First-principles data

According to r2SCAN, Rh4Al21 [Cmce] has a states at the Fermi level per eV per atom of its element (Rh 4d) of 0.13 and a states at the Fermi level per eV per atom of its element (Al 3p) of 0.16.

According to r2SCAN+rVV10, the (20-1) surface of C8H14N2O9Sr [C2/c] (ending in 2 H (out of H2O) over HO2 and, on the other side, ending in O (out of H2O) over C, C, H2O, HO2, C, H, N, HO, C, SrC2H4O, C, HO, N, H, C, HO2, H2O, C, C, H2O and HO2) has a mean surface energy of 0.55 J/m², a filled surface states above valence top of 0.24 eV, an empty surface states below conduction bottom of 1.71 eV and a mean tensile surface stress averaged over directions of 0.3 N/m.